CaLaPd2Pt6B2 (P6/mmm, No. 191) | r2SCAN | plasma frequency 4.03 eV | rms Fermi velocity 5.75 ×10⁵ m/s | resistivity times mean free path 18.5 ×10⁻¹⁶ Ω m² | lowest plasma frequency 3.66 eV | highest plasma frequency 4.67 eV | resistivity times mean free path along best axis 15.5 ×10⁻¹⁶ Ω m²
W2RhPt (P4/mmm, No. 123) | r2SCAN | plasma frequency 6.43 eV | rms Fermi velocity 6.60 ×10⁵ m/s | resistivity times mean free path 9.06 ×10⁻¹⁶ Ω m² | lowest plasma frequency 4.74 eV | highest plasma frequency 7.13 eV | resistivity times mean free path along best axis 7.63 ×10⁻¹⁶ Ω m²
Co6RhPt (P-6m2) | r2SCAN | plasma frequency 5.56 eV | rms Fermi velocity 4.08 ×10⁵ m/s | resistivity times mean free path 8.72 ×10⁻¹⁶ Ω m² | lowest plasma frequency 5.40 eV | highest plasma frequency 5.86 eV | resistivity times mean free path along best axis 6.33 ×10⁻¹⁶ Ω m²
Y3Pt2ZnIn3 (P-62m, No. 189) | r2SCAN | plasma frequency 3.87 eV | rms Fermi velocity 6.02 ×10⁵ m/s | resistivity times mean free path 21.4 ×10⁻¹⁶ Ω m² | lowest plasma frequency 2.75 eV | highest plasma frequency 5.46 eV | resistivity times mean free path along best axis 12.3 ×10⁻¹⁶ Ω m²
WMo2PtN (P4/mmm, No. 123) | r2SCAN | plasma frequency 5.64 eV | rms Fermi velocity 5.02 ×10⁵ m/s | resistivity times mean free path 8.04 ×10⁻¹⁶ Ω m² | lowest plasma frequency 5.46 eV | highest plasma frequency 5.73 eV | resistivity times mean free path along best axis 7.81 ×10⁻¹⁶ Ω m²
ScMn2BC (Cmcm, No. 63) | r2SCAN | plasma frequency 2.53 eV | rms Fermi velocity 2.55 ×10⁵ m/s | resistivity times mean free path 20.5 ×10⁻¹⁶ Ω m² | lowest plasma frequency 1.30 eV | highest plasma frequency 3.07 eV | resistivity times mean free path along best axis 15.4 ×10⁻¹⁶ Ω m²
Ca2InGa (P4/mmm, No. 123) | r2SCAN | plasma frequency 6.56 eV | rms Fermi velocity 10.2 ×10⁵ m/s | resistivity times mean free path 11.8 ×10⁻¹⁶ Ω m² | lowest plasma frequency 6.44 eV | highest plasma frequency 6.61 eV | resistivity times mean free path along best axis 11.8 ×10⁻¹⁶ Ω m²
ThMn2Ge2 (I4/mmm, No. 139) | r2SCAN | plasma frequency 2.36 eV | rms Fermi velocity 3.99 ×10⁵ m/s | resistivity times mean free path 36.3 ×10⁻¹⁶ Ω m² | lowest plasma frequency 1.96 eV | highest plasma frequency 3.01 eV | resistivity times mean free path along best axis 23.8 ×10⁻¹⁶ Ω m²
Mg2Pt3Al (P-3m1, No. 164) | r2SCAN | plasma frequency 7.52 eV | rms Fermi velocity 9.35 ×10⁵ m/s | resistivity times mean free path 8.41 ×10⁻¹⁶ Ω m² | lowest plasma frequency 7.32 eV | highest plasma frequency 7.62 eV | resistivity times mean free path along best axis 8.16 ×10⁻¹⁶ Ω m²
Hf5O2 (C2/c) | r2SCAN | plasma frequency 1.98 eV | rms Fermi velocity 3.07 ×10⁵ m/s | resistivity times mean free path 40.9 ×10⁻¹⁶ Ω m² | lowest plasma frequency 1.68 eV | highest plasma frequency 2.43 eV | resistivity times mean free path along best axis 27.3 ×10⁻¹⁶ Ω m²
La5NiPb3 (P63/mcm, No. 193) | r2SCAN | plasma frequency 1.59 eV | rms Fermi velocity 1.99 ×10⁵ m/s | resistivity times mean free path 44.3 ×10⁻¹⁶ Ω m² | lowest plasma frequency 1.24 eV | highest plasma frequency 2.12 eV | resistivity times mean free path along best axis 27.0 ×10⁻¹⁶ Ω m²
La2CuMnSe5 (Cmc21, No. 36) | r2SCAN | plasma frequency 1.20 eV | rms Fermi velocity 1.61 ×10⁵ m/s | resistivity times mean free path 59.0 ×10⁻¹⁶ Ω m² | lowest plasma frequency 0.77 eV | highest plasma frequency 1.48 eV | resistivity times mean free path along best axis 41.8 ×10⁻¹⁶ Ω m²
Hf2Ag3Au (P4mm) | r2SCAN | plasma frequency 2.77 eV | rms Fermi velocity 4.10 ×10⁵ m/s | resistivity times mean free path 29.2 ×10⁻¹⁶ Ω m² | lowest plasma frequency 1.69 eV | highest plasma frequency 3.18 eV | resistivity times mean free path along best axis 22.9 ×10⁻¹⁶ Ω m²
Mn2FeSn (Imm2) | r2SCAN | plasma frequency 2.66 eV | rms Fermi velocity 3.00 ×10⁵ m/s | resistivity times mean free path 22.0 ×10⁻¹⁶ Ω m² | lowest plasma frequency 1.59 eV | highest plasma frequency 3.19 eV | resistivity times mean free path along best axis 14.7 ×10⁻¹⁶ Ω m²
Y2Rh2Al (Immm) | r2SCAN | plasma frequency 3.64 eV | rms Fermi velocity 4.52 ×10⁵ m/s | resistivity times mean free path 18.8 ×10⁻¹⁶ Ω m² | lowest plasma frequency 2.47 eV | highest plasma frequency 5.05 eV | resistivity times mean free path along best axis 11.3 ×10⁻¹⁶ Ω m²
Hf3Ru (Immm, No. 71) | r2SCAN | plasma frequency 3.89 eV | rms Fermi velocity 3.64 ×10⁵ m/s | resistivity times mean free path 13.4 ×10⁻¹⁶ Ω m² | lowest plasma frequency 3.53 eV | highest plasma frequency 4.37 eV | resistivity times mean free path along best axis 10.3 ×10⁻¹⁶ Ω m²
Zr4TiCo (P4/mcc, No. 124) | r2SCAN | plasma frequency 1.88 eV | rms Fermi velocity 1.73 ×10⁵ m/s | resistivity times mean free path 26.6 ×10⁻¹⁶ Ω m² | lowest plasma frequency 1.77 eV | highest plasma frequency 2.08 eV | resistivity times mean free path along best axis 24.2 ×10⁻¹⁶ Ω m²
KFeTc2O8 (C2/m, No. 12) | r2SCAN+U | plasma frequency 1.20 eV | rms Fermi velocity 1.77 ×10⁵ m/s | resistivity times mean free path 62.3 ×10⁻¹⁶ Ω m² | lowest plasma frequency 0.40 eV | highest plasma frequency 1.55 eV | resistivity times mean free path along best axis 36.4 ×10⁻¹⁶ Ω m²
Ba2PtSn3 (Fmmm, No. 69) | r2SCAN | plasma frequency 2.49 eV | rms Fermi velocity 4.00 ×10⁵ m/s | resistivity times mean free path 33.8 ×10⁻¹⁶ Ω m² | lowest plasma frequency 1.47 eV | highest plasma frequency 3.00 eV | resistivity times mean free path along best axis 24.1 ×10⁻¹⁶ Ω m²
Ca2Zn4Ga3Ge (P-4m2, No. 115) | r2SCAN | plasma frequency 5.52 eV | rms Fermi velocity 8.24 ×10⁵ m/s | resistivity times mean free path 14.0 ×10⁻¹⁶ Ω m² | lowest plasma frequency 4.32 eV | highest plasma frequency 6.03 eV | resistivity times mean free path along best axis 12.0 ×10⁻¹⁶ Ω m²
Ti3Rh4In (R-3m) | r2SCAN | plasma frequency 3.22 eV | rms Fermi velocity 3.01 ×10⁵ m/s | resistivity times mean free path 15.6 ×10⁻¹⁶ Ω m² | lowest plasma frequency 2.98 eV | highest plasma frequency 3.65 eV | resistivity times mean free path along best axis 11.6 ×10⁻¹⁶ Ω m²
SrCaCuAl (R3m) | r2SCAN+rVV10 | plasma frequency 3.80 eV | rms Fermi velocity 4.84 ×10⁵ m/s | resistivity times mean free path 18.3 ×10⁻¹⁶ Ω m² | lowest plasma frequency 3.61 eV | highest plasma frequency 3.90 eV | resistivity times mean free path along best axis 18.1 ×10⁻¹⁶ Ω m²
CdI2-type hafnium(IV) telluride | r2SCAN+rVV10 | plasma frequency 1.16 eV | rms Fermi velocity 3.62 ×10⁵ m/s | resistivity times mean free path 147 ×10⁻¹⁶ Ω m² | lowest plasma frequency 0.51 eV | highest plasma frequency 1.37 eV | resistivity times mean free path along best axis 109 ×10⁻¹⁶ Ω m²
LaY3Mg6 (P21/m, No. 11) | r2SCAN | plasma frequency 2.01 eV | rms Fermi velocity 2.31 ×10⁵ m/s | resistivity times mean free path 30.8 ×10⁻¹⁶ Ω m² | lowest plasma frequency 1.89 eV | highest plasma frequency 2.10 eV | resistivity times mean free path along best axis 27.8 ×10⁻¹⁶ Ω m²
V5Mn4Ru (P4/mmm, No. 123) | r2SCAN | plasma frequency 3.87 eV | rms Fermi velocity 3.47 ×10⁵ m/s | resistivity times mean free path 13.2 ×10⁻¹⁶ Ω m² | lowest plasma frequency 3.54 eV | highest plasma frequency 4.02 eV | resistivity times mean free path along best axis 11.9 ×10⁻¹⁶ Ω m²
La3Ag9Ga2 (Immm, No. 71) | r2SCAN | plasma frequency 3.11 eV | rms Fermi velocity 4.03 ×10⁵ m/s | resistivity times mean free path 22.3 ×10⁻¹⁶ Ω m² | lowest plasma frequency 2.39 eV | highest plasma frequency 3.76 eV | resistivity times mean free path along best axis 16.8 ×10⁻¹⁶ Ω m²
SrAu4In4 (P42/nmc, No. 137) | r2SCAN | plasma frequency 4.83 eV | rms Fermi velocity 7.64 ×10⁵ m/s | resistivity times mean free path 17.2 ×10⁻¹⁶ Ω m² | lowest plasma frequency 4.09 eV | highest plasma frequency 5.15 eV | resistivity times mean free path along best axis 15.3 ×10⁻¹⁶ Ω m²
Y4Co4Ga (C2/m, No. 12) | r2SCAN | plasma frequency 2.82 eV | rms Fermi velocity 3.13 ×10⁵ m/s | resistivity times mean free path 20.9 ×10⁻¹⁶ Ω m² | lowest plasma frequency 2.25 eV | highest plasma frequency 3.65 eV | resistivity times mean free path along best axis 13.7 ×10⁻¹⁶ Ω m²
Zr5BSb3 (P63/mcm, No. 193) | r2SCAN | plasma frequency 2.43 eV | rms Fermi velocity 3.86 ×10⁵ m/s | resistivity times mean free path 33.7 ×10⁻¹⁶ Ω m² | lowest plasma frequency 2.25 eV | highest plasma frequency 2.75 eV | resistivity times mean free path along best axis 25.4 ×10⁻¹⁶ Ω m²
bismuth manganese trioxide (Cc, No. 9) | r2SCAN+U | plasma frequency 1.23 eV | rms Fermi velocity 3.32 ×10⁵ m/s | resistivity times mean free path 116 ×10⁻¹⁶ Ω m² | lowest plasma frequency 1.16 eV | highest plasma frequency 1.30 eV | resistivity times mean free path along best axis 103 ×10⁻¹⁶ Ω m²
Pd8Bi2P (Immm, No. 71) | r2SCAN | plasma frequency 4.08 eV | rms Fermi velocity 5.44 ×10⁵ m/s | resistivity times mean free path 16.9 ×10⁻¹⁶ Ω m² | lowest plasma frequency 2.49 eV | highest plasma frequency 5.50 eV | resistivity times mean free path along best axis 9.62 ×10⁻¹⁶ Ω m²
Mn3Ga2Al2 (C2/m, No. 12) | r2SCAN | plasma frequency 2.90 eV | rms Fermi velocity 3.45 ×10⁵ m/s | resistivity times mean free path 21.5 ×10⁻¹⁶ Ω m² | lowest plasma frequency 2.48 eV | highest plasma frequency 3.15 eV | resistivity times mean free path along best axis 17.8 ×10⁻¹⁶ Ω m²